Computed values

compound & space group & method & computed minimum direct energy gap [eV] \\
\hline
GaSi2P & R3m, no. 160 & r2SCAN meta-GGA & 1.51 \\